compound, symmetry, functional, result
CrBaF6, R-3m, DFT-PBEsol, "cell volume V (hexagonal axes, Z = 3) 328.3 Å³"
Ti2InC, P63/mmc, MACE-MPA-0 (machine-learned potential), cell volume (8 atoms) 122.1 Å³
Hf2Zr2CN3, Pmm2, DFT-PBEsol, unit cell volume 94.59 Å³; number of formula units Z 1
InAgNiMg, F-43m, DFT-PBEsol, unit cell volume 259.7 Å³; number of formula units Z 4
Tl5Po2Cl, I4/mcm, r2SCAN+rVV10, cell volume (Z = 4) 1056 Å³
zirconium silicate, F-43m, SCAN, cell volume 558.0 Å³; number of atoms in the cell 24
Au3Ag3Pt2, Fmmm, SG4, volume of the unit cell (32 atoms) 518.7 Å³
InGaS2, P63mc, PBE+D3(BJ), conventional cell volume 190.4 Å³; number of formula units Z 2
β-selenium tetrachloride, -, r2SCAN+D3, volume of the unit cell 2146 Å³; number of atoms in the cell 80
MnP-type nickel monosilicide, -, DFT-PBEsol, conventional cell volume 94.41 Å³; number of formula units Z 4; volume per atom 11.80 Å³
RuIr2AgCu4, R-3m, DFT-PBEsol, volume of the conventional unit cell (hexagonal axes) 310.0 Å³; number of atoms in the cell 24
Cd4NaAs3, P-3m1, DFT (r2SCAN), cell volume V 199.3 Å³; number of formula units Z 1; volume per atom 24.91 Å³
Be2CdZnTe3Se, Cm, PET-OMat-S (machine-learned potential), cell volume 413.2 Å³; number of formula units Z 2
Zr4Si5Ge3, Cm, PW91, unit cell volume 423.4 Å³; number of atoms in the cell 24
SrNi2P2, I4/mmm, DFT (r2SCAN), volume of the conventional unit cell (10 atoms) 168.1 Å³; volume per atom 16.81 Å³
PtBiIn3, Cm, DFT (r2SCAN), cell volume V (10 atoms) 266.5 Å³
NbRb3SeSTe2, Cm, r2SCAN+rVV10, unit cell volume 611.1 Å³; number of atoms in the cell 16
spinel magnesium orthogermanate, -, PBEsol+D3(BJ), conventional cell volume 559.0 Å³; number of formula units Z 8
Ca2SnS4, Pbam, DFT (r2SCAN), cell volume (14 atoms) 320.0 Å³
Zn2Mg2S3Se, R3m, DFT-PBEsol, cell volume (hexagonal axes) 519.5 Å³; number of formula units Z 3
Ti3NbSi2Ge2, Pmmm, DFT (r2SCAN), volume of the unit cell 124.6 Å³; number of atoms in the cell 8; volume per atom 15.57 Å³
BiZr2P, P63/mmc, DFT (r2SCAN), unit cell volume 176.0 Å³; number of formula units Z 2
Cd3PbS4, R3m, DFT (LDA), conventional cell volume (hexagonal axes) 631.3 Å³; number of formula units Z 3
Mg4SSe2Te, Pmm2, PW91, volume of the conventional unit cell 225.7 Å³; number of atoms in the cell 8
Al8C3Si2Ge, Cm, DFT-PBE, cell volume V 449.8 Å³; number of atoms in the cell 28
ordered AgI0.25Br0.75, I-42m, r2SCAN+rVV10, volume of the conventional unit cell 493.0 Å³; number of atoms in the cell 16
LiCoF4, P21/c, DFT-PBE, unit cell volume 134.0 Å³; number of formula units Z 2; volume per atom 11.17 Å³
GdAu2In, Fm-3m, DFT (r2SCAN), volume of the unit cell (16 atoms) 342.4 Å³; volume per atom 21.40 Å³
magnesium indium oxide, Cmcm, MACE-MPA-0 (machine-learned potential), volume of the unit cell (28 atoms) 336.5 Å³; volume per atom 12.02 Å³
Be2LiF5, P21, DFT (r2SCAN), cell volume V 172.6 Å³; number of formula units Z 2
SnGe, F-43m, DFT-PBE, volume of the conventional unit cell 239.0 Å³; number of formula units Z 4; volume per atom 29.87 Å³
C4H12Br4FeP, F-43m, HSE06+D3, cell volume V (88 atoms) 1383 Å³